| Crystal | Symmetry | Theory | Result |
|---|---|---|---|
| CsAlP₂Se₇ | C2 | r²SCAN+rVV10 | mh* (∥ b) 1.1 m_e; hole mass along an axis tilted 9° from [101] 1.1 m_e; effective mass of holes at 23° to the c-axis 4.4 m_e |
| KCuRe₂O₈ | P3̄ | r2SCAN | hole effective mass in the ab plane 19 m_e |
| scheelite-type PbWO4 | I41/a | r2SCAN | hole effective mass in the ab plane 1.3 m_e; c-axis hole effective mass 3.6 m_e |
| KH₇C₃O₃ | C2/m | r²SCAN+rVV10 | mh* (∥ b) 1.6 m_e; hole effective mass at 3° from the a axis 1.8 m_e; mh* (3° from c*) 21 m_e |
| ZnIn₂SeS₃ | P2/m | r²SCAN+rVV10 | mh* (∥ b) 0.25 m_e; hole effective mass perpendicular to the bc plane 1.7 m_e; c-axis hole effective mass 6.1 m_e |
| V₄OF₁₁ | P1̄ | r²SCAN+U | hole effective mass at 20° from the b axis 6.2 m_e; hole mass along an axis tilted 13° from [11̄0] 6.7 m_e |
| Sr(ClO₃)₂ | Fdd2 | r2SCAN | mh* (∥ a) 5.3 m_e; mh* (∥ b) 9.4 m_e; c-axis hole effective mass 15 m_e |
| Gd₄N₂Se₃ | C2/m | r2SCAN | mh* (7° from c*) 0.44 m_e; mh* (∥ b) 1.5 m_e; hole effective mass at 7° from the a axis 3.6 m_e |
| RbNpBr₆ | C2/m | r²SCAN+rVV10 | mh* (∥ b) 2.8 m_e; effective mass of holes at 14° to the c-axis 4.1 m_e; hole effective mass mh* at 14° from the (100) normal 15 m_e |
| CsTlGa₂Cl₈ | R3̄ | r²SCAN+rVV10 | hole effective mass in the ab plane 3.0 m_e; c-axis hole effective mass 35 m_e |
| KVHBP₂O₉ | P1̄ | r²SCAN+U | hole effective mass at 8° from the a axis 6.6 m_e; mh* (8° from c*) 14 m_e |
| TeOF₂ | Pca2₁ | r²SCAN+rVV10 | c-axis hole effective mass 1.9 m_e; mh* (∥ a) 5.0 m_e |